Formula  Space group  Functional  Energy relative to the P-4m2 order with 33% unlike pairs [meV/atom]
Hg2SeTe  I-42m  DFT-r2SCAN  -1.413